First-principles data

TlGaSe₂ [No. 140]
functional: r2SCAN+rVV10
average electron effective mass: 0.37 m₀

BaBr₂ [No. 62], at the lattice parameters of BaCl₂
functional: DFT (PBEsol)
average electron effective mass: 0.55 m₀

TaNbO₅ [No. 12], -2.4% uniaxial strain parallel to [010]
functional: DFT (PBEsol)
average electron effective mass: 0.90 m₀

cubic SrF₂, biaxially strained by +1.5% in the (110) plane
functional: vdW-DF-cx
average electron effective mass: 0.50 m₀